Simulation summary

* CoAs₂ (space group P2₁/c): r2SCAN meta-GGA cell volume V 184.0 Å³, number of atoms in the cell 12, volume per atom 15.33 Å³
* ZnInSnN₃ (space group Cc): PET-OMAD-S (machine-learned potential) cell volume V 338.7 Å³, number of formula units Z 4
* SnPtS₂Te₂ (space group Cm): DFT (PBE) cell volume V 672.7 Å³, number of atoms in the cell 24, volume per atom 28.03 Å³
* LaCu7O12 (space group Im-3): r²SCAN+U cell volume V (Z = 2) 389.2 Å³